Within GGA-PBEsol, ε-FeSi (P2$_1$3) is found to have a unit-cell volume of 85.53 Å³, a number of atoms in the cell of 8 and a volume per atom of 10.69 Å³.

cubic Ag1 Ba1 H6 Ir1 (F$\bar{4}$3m) was studied in r²SCAN, where its unit cell volume (Z = 4) equals 441.8 Å³ and its volume per atom equals 12.27 Å³.

triclinic O4 Rb4 Si1 (P$\bar{1}$) was studied in GGA-PBEsol, where its unit cell volume (18 atoms) equals 357.7 Å³ and its volume per atom equals 19.87 Å³.

rhombohedral Au4 Ga1 Sb1 Sn3 (R3m) was studied in GGA-PBEsol, where its cell volume V (hexagonal axes) equals 597.2 Å³ and its number of formula units Z equals 3.

orthorhombic Ge2 Li9 Si1 (Immm) was studied in GGA-PBEsol (remark: doubtful), where its unit cell volume equals 354.1 Å³ and its number of atoms in the cell equals 24.

Within GGA-PBEsol, monoclinic Mo2 Nb1 Zr1 (P2/m) is found to have a volume of the unit cell (4 atoms) of 68.22 Å³ and a volume per atom of 17.05 Å³.

monoclinic Be1 Mg1 Pb4 S6 (Cm) was studied in r²SCAN, where its unit cell volume (Z = 2) equals 617.5 Å³.

rhombohedral In1 Sb1 Te3 (R3m) was studied in r2SCANh, where its volume of the conventional unit cell (hexagonal axes, Z = 3) equals 499.2 Å³.

Within GGA-PBE, trigonal Ba1 Cs1 I6 Lu1 (P312) is found to have a volume of the unit cell of 518.2 Å³, a number of atoms in the cell of 9 and a volume per atom of 57.58 Å³.

Within MACE-MPA-0 (machine-learned potential), tetragonal WO3 (P4/ncc) is found to have a cell volume V (16 atoms) of 229.9 Å³.

SnSi2C3 (I-4m2) was studied in GGA-PBEsol, where its unit cell volume (12 atoms) equals 144.1 Å³ and its volume per atom equals 12.01 Å³.

rhombohedral Lu1 S2 Tl1 (R$\bar{3}$m) was studied in MACE-MPA-0 (machine-learned potential), where its volume of the conventional unit cell (hexagonal axes, 12 atoms) equals 305.9 Å³ and its volume per atom equals 25.49 Å³.